Q: What does r2SCAN+rVV10 give for TiAl(101) on YOF(0001) (rhombohedral oxyfluoride structure) (remark: this method failed a lab check: a work of adhesion's change between two substrates)?
A: The work of separation is 0.540 J/m², the work of adhesion (at most twice the metal's surface energy) is 0.544 J/m² and the contact angle is 137 degrees.